Simulation summary

AlC2Zr [R-3m, #166], fixed HfZrC2 cell by PBEsol -> resistivity from phonons at 300 K (in the basal plane) 28.27 μΩ cm, resistivity from phonons at 300 K (along c) 44.92 μΩ cm, electron-phonon coupling constant λ 0.877, electrons' mean free path at 300 K 3.116 nm
CuHCl2F [Pnma] by r2SCAN -> density 2.84 g/cm³, energy above competing phases 60 meV/atom, cohesive energy 2.99 eV/atom
iron monoxide [R-3m, #166] by r2SCANh -> calculated band gap 1.45 eV
Cd3Sc [P63/mmc, #194] by r2SCAN -> width of the hyperbolic range of photon energy 0.00 eV, chroma C* 6, lightness L* 78, redness a* 1, yellowness b* 6, least plasma energy over polarisations 4.45 eV
BaMo2Nb2O12Sr3 [P-4, #81] by r2SCAN+rVV10 -> volume 13.1 Å³ per atom
RaPtSi [P21/c] by r2SCAN -> density 9.11 g/cm³, energy above competing phases 62 meV/atom, cohesive energy 4.82 eV/atom, states at Fermi level 0.39 per eV per atom
BF6Na3 [P21/m, #11] by r2SCAN+rVV10 -> density 2.72 g/cm³, energy above competing phases 44 meV/atom, cohesive energy 4.57 eV/atom
AgNaTe4Tm2 [C2/m, #12] by HSEsol -> volume 28.6 Å³ per atom